With r2SCAN, we obtain for the tin telluride Sn₄Te₅ (I4/m, tetragonal) a density of states within about 0.2 eV of the Fermi level of 0.587 states/eV per atom, a shear modulus (Hill average) of 14.01 GPa, a Young's modulus (Hill average) of 37.12 GPa, an elastic constant C11 of 62.01 GPa, an elastic constant C12 of 16.66 GPa and an elastic constant C13 of 21.29 GPa.
With PBEsol, we obtain for the (100) facet of neodymium nickel germanide NdNi₂Ge₂ (I4/mmm, tetragonal) (8.1 Å thick layer) a density of states within about 0.2 eV of the Fermi level of 1.817 states/eV per atom, a spin polarisation near the Fermi level of 69.50 % and a largest spin moment on one atom of 3.406 μB.
With HSE06, we obtain for the gallium nitride Ga₂N (I4₁/amd, tetragonal) a density of states within about 0.2 eV of the Fermi level of 0.449 states/eV per atom.
With HSEsol, we obtain for the hafnium zirconium nitride Hf₄ZrN₄ (I4/m, tetragonal) a density of states within about 0.2 eV of the Fermi level of 0.320 states/eV per atom.